Computed values

r²SCAN+rVV10 run on Ag9O2F14 (space group P1) finished: unit cell volume = 342.0 Å³, number of atoms in the cell = 25